{"compound": "MnPtCu₂", "space_group": "I4̄m2, tetragonal", "method": "r²SCAN", "cell parameter a [Å]": 3.785, "c-axis length [Å]": 7.359}